Crystal  Symmetry  Theory  *H2O adsorption energy ΔE from r2SCAN [eV]  *NH3 adsorption energy ΔE from r2SCAN [eV]  E_ads(H2O) − E_ads(NH3) (r2SCAN) [eV]
Mg2Ni9O13(001)  Cm  r2SCAN meta-GGA  -1.09  -1.41  0.32
NiAs-type IrSb(10-10)  -  r2SCAN meta-GGA  -0.18  -0.47  0.28